PBEsol+DMFT predicts that the (10-10) surface of Ni2H (space group P-3m1) (10.9 Å film) has a coefficient of the T-linear term in the electronic heat capacity of 28.110 mJ/(mol K²).